Within r²SCAN+U, the lithium magnesium vanadium fluoride LiMgVF₇ in C222₁ (element: Li) is found to have an energy above rivals once emptied of Li of 45 meV per atom.